First-principles data

When O<sub>7</sub>PdS<sub>2</sub> (space group P2<sub>1</sub>/c) is calculated with r2SCAN meta-GGA, the shear modulus is 20.5 GPa, the modulus of elasticity is 50.1 GPa, the Poisson coefficient is 0.22, the calculated density is 3.55 g cm⁻³, the bulk modulus of elasticity is 29.9 GPa and the A^U is 0.99.